Computed values

Task: estimate the PBEsol+DMFT at 600 K with U = 6.9 eV and a fixed double counting result for Mn₃Al₂B₃ [No. 63] (u: 6.9, double counting: fixed, bands: pbesol, kelvin: 600).
Answer: magnetic ions' share of the states at the poorer edge of the gap by DMFT, taken as 0 if there is no gap or a wide band sets it 0.00 %

Task: estimate the r2SCAN+rVV10 result for La₂H₂I₃Cl [No. 156].
Answer: hole mass (in the ab plane) 1.5 m_e

Task: estimate the r2SCAN+rVV10 with HSE06 band edges result for a vacancy on the selenium sublattice (VSe) in Cd₃Te₂Se [No. 9] (growth conditions most conducive to defect formation).
Answer: formation energy with Fermi level at valence band top (charge +2) 0.19 eV, formation energy with Fermi level at valence band top (charge 0) 1.59 eV, formation energy with Fermi level at valence band top (charge -1) 3.22 eV and formation energy with Fermi level at valence band top (charge -2) 4.74 eV

Q: What does HSE06 give for LaCoNiAs₂ [No. 119] (-1% uniaxial deformation along [001]) (remark: doubtful)?
A: The energy relative to the unstrained cell is 0.456 meV/atom and the uniaxial stress, positive in tension is -0.670 GPa.

Task: estimate the r2SCAN+rVV10 with HSE06 band edges result for L12 ScRh₃ (110) on orthorhombic perovskite gadolinium orthogallate (001) (remark: this method failed a lab check: a barrier's change between two metals on one substrate; 4f levels left out).
Answer: electron barrier 2.45 eV and hole barrier 3.37 eV

Task: estimate the r2SCAN+rVV10 result for La₆Al₂SiSe₁₄ [No. 143].
Answer: shear modulus 27.8 GPa, Young's modulus 71.4 GPa, Poisson ratio 0.29, density 5.56 g/cm³, hydrostatic bulk modulus 55.5 GPa and universal anisotropy index 0.21

Q: What does r2SCAN+rVV10 give for Na₃YU₂Te₆ [No. 12]?
A: The mean Bader charge (Na) is 0.86 e, the mean Bader charge (Y) is 1.86 e, the mean Bader charge (U) is 1.71 e and the mean Bader charge (Te) is -1.31 e.

Task: estimate the rev-vdW-DF2 result for a freestanding sheet of TaSn₂S₂Se₄ [No. 12] (1 layer thick).
Answer: density of states within about 0.2 eV of the Fermi level 0.205 states/eV per atom

Task: estimate the r2SCAN result for ordered Hf₀.₅Zr₀.₅Ag [No. 99].
Answer: volume 20 Å³/atom

Task: estimate the r2SCAN+U result for MgMnTi₂O₆ [No. 146].
Answer: energy above hull 3 meV/atom and density 4.26 g/cm³

Q: What does r2SCAN+rVV10 give for Bi₇ReSb₂₄Se₄₈ [No. 8]?
A: The shear modulus is 10 GPa and the Young's modulus is 26 GPa.

Task: estimate the r2SCAN result for LiTl₂IrO₆ [No. 12].
Answer: nearest neighbours (Ir–O) 1.93 Å, nearest neighbours (Li–O) 2.07 Å and nearest neighbours (Tl–O) 2.16 Å

Q: What does r2SCAN give for Y3Fe2Si4 [C2/m]?
A: The states at the Fermi level per eV per atom of its element (Y 4d) is 0.42, the states at the Fermi level per eV per atom of its element (Fe 3d) is 0.66 and the states at the Fermi level per eV per atom of its element (Si 3p) is 0.13.

Task: estimate the HSE06+D3(BJ) result for C₇H₁₀NO₅P [No. 2] (at a pressure of 2 GPa).
Answer: theoretical band gap 4.4 eV

Task: estimate the r2SCAN with spin–orbit coupling result for wurtzite-stannite copper cadmium germanium sulfide (remark: The undoped crystal's own electrons and holes change the coefficient by 10 μV/K or more up to 10¹⁹ per cm³ at 900 K, and the second set's often at heavier doping and lower temperature too. Those values hang on the gap, and on giving electrons and holes the same relaxation time. r2SCAN usually makes a gap too narrow. HSE06 gives these bands a gap of 1.67 eV).
Answer: undoped Seebeck coefficient with scattering by density of states (600 K) -666 μV/K and undoped Seebeck coefficient with scattering by density of states (900 K) -434 μV/K

Task: estimate the r2SCAN result for Na4BiInO6 [C2].
Answer: gap slope with pressure 43.2 meV/GPa, theoretical gap slope with log volume -3.50 eV, theoretical least direct gap slope with log volume -3.58 eV and hydrostatic bulk modulus 80.9 GPa

Q: What does r2SCAN give for Am₂O₂Cl [No. 164]?
A: The unscreened plasma energy of free electrons is 1.06 eV, the least unscreened plasma energy over polarisations is 0.89 eV, the sunlight absorbed by an opaque piece is 84 %, the daylight through a 10 nm film is 82 % and the mean interband ε2 from 800 to 2500 nm is 3.0.

Q: What does PBEsol give for InAl₂N₃ [No. 156]?
A: The theoretical band gap is 1.1 eV.

Task: estimate the HSE06 result for KFeH₄P₄O₁₄ [No. 2].
Answer: electronic permittivity 2.56, refractive index 1.60, birefringence 0.076, reflectance below the gap 0.053 and electronic polarisability 22.0 Å³ per formula unit

Q: What does r2SCAN give for Ti₃Co₄Ga (11-20) [No. 166] (remark: on (11−20), next to Co and Ti)?
A: The energy of H2O's fragments side by side in r2SCAN is -2.14 eV.

Q: What does PBEsol give for SrCaF2Br2 [P-1]?
A: The bulk modulus is 26 GPa.

Task: estimate the a dielectric-dependent hybrid with spin–orbit coupling result for potassium niobate/Ca₀.₅Pb₀.₅Zr₀.₇₅Ti₀.₂₅O₃ grown on Ca₀.₅Pb₀.₅Zr₀.₇₅Ti₀.₂₅O₃(001).
Answer: hole barrier from the first layer into the second -0.905 eV, theoretical first layer's gap 2.840 eV and theoretical second layer's gap 3.231 eV

Q: What does r2SCAN give for Ru2ZnB [Cmcm]?
A: The quadrupole coupling size (Zn) is 2.12 MHz, the highest NQR line (Zn) is 0.599 MHz, the field gradient Vzz (B) is 0.30 ×10²¹ V/m², the field gradient's asymmetry (B) is 0.90, the quadrupole coupling size (B) is 0.290 MHz and the highest NQR line (B) is 0.164 MHz.

Q: What does r2SCAN with HSE06 band edges give for a sulfur-for-fluorine substitution (SF) in BiB₂O₄F [No. 145]?
A: The transition level above valence band (+3/+2) is 0.87 eV, the transition level below conduction band (+3/+2) is 5.08 eV, the transition level above valence band (+2/+1) is 1.50 eV, the transition level below conduction band (+2/+1) is 4.45 eV, the transition level above valence band (0/-1) is 2.37 eV and the transition level below conduction band (0/-1) is 3.58 eV.